{"formula": "RhO(OH)", "sg": "Pmn2_1", "xc": "PBE", "volume of the unit cell [Å³]": 134.9, "number of atoms in the cell": 16}
{"formula": "MgLiSn", "sg": "F-43m", "xc": "MS2", "volume of the unit cell (Z = 4) [Å³]": 257.4}
{"formula": "HfZrCuZn", "sg": "F-43m", "xc": "r2SCAN", "volume of the unit cell (16 atoms) [Å³]": 281.6}
{"formula": "PbGeSn2S3Se", "sg": "Pm", "xc": "SOGGA", "volume of the unit cell [Å³]": 189.9, "number of formula units Z": 1}
{"formula": "γ-TiAl", "sg": "P4/mmm", "xc": "PET-MAD-S 1.6 (machine-learned potential)", "volume of the unit cell (Z = 1) [Å³]": 32.19}
{"formula": "PdNiCu4", "sg": "P4/mmm", "xc": "PET-OMat-S (machine-learned potential)", "volume of the unit cell (6 atoms) [Å³]": 73.36, "volume per atom [Å³]": 12.23}
{"formula": "IrCu", "sg": "Pm-3m", "xc": "optB86b-vdW", "volume of the unit cell [Å³]": 26.03, "number of atoms in the cell": 2, "volume per atom [Å³]": 13.01}
{"formula": "KMg3Ga8", "sg": "P3m1", "xc": "r2SCAN", "volume of the unit cell [Å³]": 237.5, "number of formula units Z": 1, "volume per atom [Å³]": 19.79}